Calculated properties

BaFe4O7 [P63/m], +1.5% uniaxial strain along [1-100] / r2SCAN (remark: not the ground state) / largest atomic spin magnetic moment 4.102 Bohr magnetons / E(ε) − E(0) 1.207 meV per atom / uniaxial stress (tension positive) 1.890 GPa
ZnBaAs [C2/m] / r²SCAN+rVV10 / V/N 28.9 Å³ per atom
Cu6ZnIn [P-6m2] / r2SCAN / real dielectric function ε_1(633 nm) -17 / imaginary part of the relative permittivity at 633 nm 5.3
LaCo4B4 [P42/n] / r2SCAN / cohesive energy E_c 5.65 eV per atom
Na3Te2Br [R-3c] / HSE06 / computed direct band gap 2.14 eV
Rb3ScO6H6 [R-3c] / r2SCAN / 1s orbital population per H atom (occupied states) 0.3 / normalized first moment of the occupied H 1s projected density of states about the VBM -4.47 eV
VTi4N4 [I4/m] / r2SCAN / V/N 10.3 Å³ per atom
Rb3Mn2Cl7 [I4/mmm], (101) surface, ending in half a plane of Rb over Cl, Rb and Cl / r²SCAN+U+rVV10 / surface energy 0.32 J m-2
SnZr2C MAX phase / r2SCAN / highest phonon frequency ω_max 565 cm^-1 / ⟨ω_ph⟩ 256 cm^-1 / θ_D (from mean phonon frequency) 490 K / width of the largest phonon bandgap 237 cm^-1 / zero-point energy (ZPE) 47.5 meV per atom / c_V(298 K) 0.273 J g⁻¹ K⁻¹
A15 V3As [Pm-3n], 3d core orbital of arsenic, reference: arsenic, in space group 166 / r2SCAN / binding energy below the Fermi energy 41.17 eV / BE shift -0.53 eV / initial-state CLS -0.56 eV / final-state relaxation component of ΔBE 0.03 eV
I-42d CuAlTe2(001) on I-42d CdSnP2(100), fit 2 / r²SCAN+rVV10 with HSE06 band edges (remark: not checked against measurements) / VBO (CuAlTe2 relative to CdSnP2) 0.60 eV / CBO (CuAlTe2 relative to CdSnP2) 1.51 eV
CaHgC2O6 [R-3] / r2SCAN / first-neighbor distance r(C–O) 1.29 Å / first-neighbor distance r(Ca–O) 2.34 Å / first-neighbor distance r(Hg–O) 2.39 Å